DFT results

La₃CoGaS₇(101̄0) in P6₃, top layer a half-occupied layer of Co, then S, S, LaS, LaS, GaS, La, S, S, S, S, La, GaS, LaS, LaS, S, S and 2 Co
functional: r2SCAN
on-site magnetic moment μ of the outermost Co atoms: 2.17 μ_B

SrNi₂(PO₄)₂(001) in P1̄, top layer Sr, then 2 O
functional: r2SCAN+U
on-site magnetic moment μ of the outermost Ni atoms: 1.69 μ_B